Simulation summary

r²SCAN gives Ag4AuSn [C2, #5] (-2.4% uniaxial strain along [001]) a DOS near EF (about ±0.2 eV) of 0.272 states/eV per atom and a tension-positive uniaxial stress of -1.592 GPa.

r²SCAN gives Ag2SO4 [I-42m, #121] a largest longitudinal piezoelectric stress constant of 0.06 C m⁻², a maximum longitudinal piezoelectric coefficient d33* of 6.0 pC/N, a maximum piezoelectric strain constant in shear of 20.9 pC/N, an unsigned hydrostatic piezo coefficient dh of 0.0 pC/N, a maximum longitudinal piezoelectric voltage coefficient of 68.1 mV m/N and a max. coupling kt² of 0.0 %.

r²SCAN predicts that Ca2Au3Sn [Pmm2, #25] has an imaginary part of the interband dielectric function at 3 eV of 9.0 and an imaginary part of the interband dielectric function at 5 eV of 6.1.

r²SCAN gives RhPt12In3 [P4/mmm, #123] a Vzz at the Rh nucleus of 1.08 ×10²¹ V/m² and an EFG asymmetry parameter η at the Rh site of 0.00.

r²SCAN gives GdPa2O6 [Immm, #71] an on-site magnetic moment m_Gd of 6.87 μ_B and an on-site magnetic moment m_Pa of -0.39 μ_B.

HSE06 gives Cs2SbHCl6 [Cm] a calculated band gap Eg of 3.91 eV.

r²SCAN predicts that LaPdIn [P-62m] has a spectral extent of optical hyperbolicity of 0.00 eV and an interband ε2 averaged over 800–2500 nm of 30.

r²SCAN+rVV10 predicts that LiLaCl4 [I4_1/a, #88] has an energy above the convex hull of 23 meV/atom, a cohesion energy of 4.45 eV/atom and a mass density of 3.27 g/cm³.

r²SCAN predicts that Cs2ZnGeSe4 [P4/nbm] has a cell volume per atom of 31.6 A^3/atom.

Experimentally, ZnSiAs2 (I-42d) has a smallest direct gap of 2.13 eV (chalcopyrite, 298 K). r²SCAN0 gives chalcopyrite ZnSiAs2 [I-42d] a calculated minimum direct band gap of 2.55 eV.

r²SCAN gives Ti3NiIr2InAl2 [Amm2, #38] an elastic constant C44 of 82.8 GPa, an elastic constant C55 of 95.7 GPa and an elastic constant C66 of 106 GPa.

r²SCAN with HSE06 band edges predicts that a B_Ge center in Sr2GaGeN [P2_1/m, #11] (remark: further charges may be stable) has an unpaired-spin count for q = 0 of 1 and an unpaired-spin count for q = -1 of 0.00.